| Crystal | Symmetry | Functional | Largest spin moment within a sphere [μB] |
|---|---|---|---|
| Na2CrHfS4 | #10 | r²SCAN | 3.39 |